Calculations on cubic NaAg₃SiSe₄ (P4̄3m, #215) with r2SCAN meta-GGA (remark: doubtful) yield a mean high-frequency relative permittivity of 4.763 and a directionally averaged long-wavelength refractive index of 2.182. Calculations on CsRbTe (P42/mmc) with DFT-LDA yield a mean high-frequency relative permittivity of 3.626, a directionally averaged long-wavelength refractive index of 1.904, a birefringence Δn (ne − no) of 0.000 and a min. optical phonon freq. at Γ (imag. as negative) of 40.83 cm⁻¹. Calculations on triclinic ZnC₄H₄SeS₃ (P1, #1) with GGA-PBEsol yield a mean high-frequency relative permittivity of 4.028 and a directionally averaged long-wavelength refractive index of 2.007. With AK13, we obtain for monoclinic Ca₂SnGeSe₄ (P2/m, #10) (under biaxial strain of -2.25% in the (001) plane) a mean high-frequency relative permittivity of 8.367 and a directionally averaged long-wavelength refractive index of 2.893. Calculations on tetragonal Cs₂MgI₄ (I4/mmm, #139) with GGA-PBEsol yield a mean high-frequency relative permittivity of 3.529, a directionally averaged long-wavelength refractive index of 1.879 and a birefringence Δn (ne − no) of -0.037. Calculations on orthorhombic Hf₂SnGeO₈ (C222, #21) with AM05 yield a mean high-frequency relative permittivity of 4.085 and a directionally averaged long-wavelength refractive index of 2.021. Calculations on tetragonal LiLa₂AuO₂Te₂ (P4̄m2, #115) (keeping the LiLa₂AuO₂Se₂ lattice) with GGA-PBEsol (remark: doubtful) yield a mean high-frequency relative permittivity of 9.300 and a directionally averaged long-wavelength refractive index of 3.050. With r2SCAN meta-GGA, we obtain for monoclinic Cs₂TlInBr₄ (P2/m, #10) a mean high-frequency relative permittivity of 3.311 and a directionally averaged long-wavelength refractive index of 1.820.